Calculations on SrP3 [C2/m] with HSE06 + SOC yield an undoped Seebeck coefficient along the third-best conducting direction at 300 K of -482 μV/K, an undoped Seebeck coefficient along the third-best conducting direction at 600 K of -278 μV/K and an undoped Seebeck coefficient along the third-best conducting direction at 900 K of -226 μV/K. Calculations on O1-NiO2 [P-3m1] with r2SCAN+U + SOC (remark: The undoped crystal's own electrons and holes change the coefficient by 10 μV/K or more up to 10¹⁸ per cm³ at 900 K, and the second set's often at heavier doping and lower temperature too. Those values hang on the gap, and on giving electrons and holes the same relaxation time. HSE06 gives these bands a gap of 2.48 eV) yield an intrinsic Saa(900 K) of -416 μV/K and a Seebeck tensor component Scc at 900 K without doping of -365 μV/K. With HSE06 + SOC, we obtain for Cd2Ge2As3P [C2] a thermopower S (undoped, T = 600 K) of -470 μV/K and a thermopower S (undoped, T = 900 K) of -321 μV/K. With HSE06 + SOC, we obtain for CaP [P-62m] a thermopower S (undoped, T = 600 K) of -240 μV/K and a thermopower S (undoped, T = 900 K) of -159 μV/K. With r2SCAN + SOC, we obtain for TiRuGe [Ima2] (remark: The undoped crystal's own electrons and holes change the coefficient by 10 μV/K or more up to 10²¹ per cm³ at 300 K, up to 10²¹ at 600 K and up to 10²¹ at 900 K, and the second set's often at heavier doping and lower temperature too. Those values, of which some even have their sign reversed, hang on the overlap, and on giving electrons and holes the same relaxation time. HSE06 gives these bands no gap) a Seebeck tensor component Scc at 300 K without doping of 24 μV/K, a Seebeck tensor component Scc at 600 K without doping of 29 μV/K and a Seebeck tensor component Scc at 900 K without doping of 23 μV/K. Calculations on Ba3Cd2Sb4 [C2/m] with HSE06 + SOC yield a Seebeck coefficient α (undoped, direction of maximum σ, T = 300 K) of -46 μV/K, a Seebeck coefficient α (undoped, direction of maximum σ, T = 600 K) of -67 μV/K, a Seebeck coefficient α (undoped, direction of maximum σ, T = 900 K) of -79 μV/K, a thermopower S at 300 K (undoped, direction of second-highest electrical conductivity) of -2 μV/K, a thermopower S at 600 K (undoped, direction of second-highest electrical conductivity) of 41 μV/K and a thermopower S at 900 K (undoped, direction of second-highest electrical conductivity) of 58 μV/K. With r2SCAN + SOC, we obtain for HfTe5 [Cmcm] (remark: The undoped crystal's own electrons and holes change the coefficient by 10 μV/K or more up to 10¹⁹ per cm³ at 300 K, up to 10²⁰ at 600 K and up to 10²⁰ at 900 K, and the second set's often at heavier doping and lower temperature too. Those values, of which some even have their sign reversed, hang on the gap, and on giving electrons and holes the same relaxation time. r2SCAN can close a real gap. HSE06 gives these bands a gap of 0.06 eV) a thermopower S (undoped, T = 300 K) of -72 μV/K, a thermopower S (undoped, T = 600 K) of -76 μV/K and a thermopower S (undoped, T = 900 K) of -60 μV/K. Calculations on Cu2ZnGeTe2S2 [C2] with r2SCAN + SOC (remark: The undoped crystal's own electrons and holes change the coefficient by 10 μV/K or more up to 10¹⁹ per cm³ at 600 K and up to 10²⁰ at 900 K, and the second set's often at heavier doping and lower temperature too. Those values, of which some even have their sign reversed, hang on the gap, and on giving electrons and holes the same relaxation time. r2SCAN usually makes a gap too narrow. HSE06 gives these bands a gap of 0.93 eV) yield an undoped Seebeck coefficient along the third-best conducting direction at 300 K of -316 μV/K, an undoped Seebeck coefficient along the third-best conducting direction at 600 K of -139 μV/K and an undoped Seebeck coefficient along the third-best conducting direction at 900 K of -80 μV/K. Calculations on TaRhSi [Pnma] with r2SCAN + SOC (remark: The undoped crystal's own electrons and holes change the coefficient by 10 μV/K or more up to 10²¹ per cm³ at 300 K, up to 10²¹ at 600 K and up to 10²¹ at 900 K, and the second set's often at heavier doping and lower temperature too. Those values hang on the overlap, and on giving electrons and holes the same relaxation time. HSE06 gives these bands no gap) yield an intrinsic Saa(300 K) of 19 μV/K, an intrinsic Saa(600 K) of 18 μV/K, an intrinsic Saa(900 K) of 10 μV/K, a Seebeck coefficient Sb of the undoped material at 300 K of 9 μV/K, a Seebeck coefficient Sb of the undoped material at 600 K of 4 μV/K and a Seebeck coefficient Sb of the undoped material at 900 K of -1 μV/K. Calculations on Si2Te [Cmcm] with HSE06 + SOC yield a Seebeck tensor component Scc at 300 K without doping of -195 μV/K, a Seebeck tensor component Scc at 600 K without doping of -173 μV/K and a Seebeck tensor component Scc at 900 K without doping of -207 μV/K. With r2SCAN + SOC, we obtain for Ge7Si25 [P1] (remark: The undoped crystal's own electrons and holes change the coefficient by 10 μV/K or more up to 10¹⁸ per cm³ at 600 K and up to 10¹⁹ at 900 K, and the second set's often at heavier doping and lower temperature too. Those values hang on the gap, and on giving electrons and holes the same relaxation time. r2SCAN usually makes a gap too narrow. HSE06 gives these bands a gap of 1.03 eV) a thermopower S (undoped, T = 600 K) of -10 μV/K and a thermopower S (undoped, T = 900 K) of 6 μV/K. With r2SCAN + SOC, we obtain for SrPt4P6 [C2/c] (remark: The undoped crystal's own electrons and holes change the coefficient by 10 μV/K or more up to 10¹⁸ per cm³ at 600 K and up to 10¹⁹ at 900 K, and the second set's often at heavier doping and lower temperature too. Those values, of which some even have their sign reversed, hang on the gap, and on giving electrons and holes the same relaxation time. r2SCAN usually makes a gap too narrow. HSE06 gives these bands a gap of 0.84 eV) a thermopower S (undoped, T = 300 K) of -225 μV/K, a thermopower S (undoped, T = 600 K) of -130 μV/K and a thermopower S (undoped, T = 900 K) of -108 μV/K.